First-principles data

compound, symmetry, method, remark, result
beta-germanium disulfide, -, DFT (PBEsol), -, cell volume (48 atoms) 1289 Å³
delafossite AgFeO2, R-3m, r2SCAN+rVV10, -, cell volume (hexagonal axes) 146.8 Å³; number of formula units Z 3
CuInZrTe₄, "P4₁22, No. 91", r2SCAN+rVV10, -, cell volume 822.6 Å³; number of atoms in the cell 28
W3Pt2Ni, P4/mmm, HSE03, -, cell volume (Z = 1) 86.62 Å³
LiTi₂O₃, "P3̄m1, No. 164", DFT (PBE), -, cell volume (6 atoms) 57.07 Å³; volume per atom 9.512 Å³
Sr₂PdAg, "P4/mmm, No. 123", HSE06 hybrid DFT, -, cell volume (Z = 1) 114.3 Å³
Cs₃InU₃S₈, "R3̄m, No. 166", r2SCAN+rVV10, -, cell volume (hexagonal axes) 1388 Å³; number of atoms in the cell 45
YMn2Si2, I4/mmm, DFT (PBEsol), -, cell volume 151.2 Å³; number of formula units Z 2
KAlTe2, I4/mcm, r2SCAN+rVV10, -, cell volume 507.4 Å³; number of atoms in the cell 16
Ta₇Te₁₂, "C2/m, No. 12", r2SCAN+rVV10, -, cell volume 989.9 Å³; number of formula units Z 2
Al₂WO₆, "Pnma, No. 62", r2SCAN meta-GGA, -, cell volume 356.4 Å³; number of formula units Z 4; volume per atom 9.900 Å³
Cs2AgFeCl6, Fm-3m, r2SCAN meta-GGA, not the ground state, cell volume 1088 Å³; number of formula units Z 4
Fe₆Co, "R3̄m, No. 166", rVV10, -, "cell volume (hexagonal axes, 21 atoms) 243.6 Å³; volume per atom 11.60 Å³"
Hf2PdCu, P4/mmm, r2SCAN meta-GGA, -, cell volume 69.48 Å³; number of formula units Z 1; volume per atom 17.37 Å³
Sr₂ScO₄, "I4/mmm, No. 139", DFT (PBE), -, cell volume (Z = 2) 214.6 Å³
Ni₂CuAl, "P4/mmm, No. 123", r2SCAN+rVV10, -, cell volume 44.42 Å³; number of atoms in the cell 4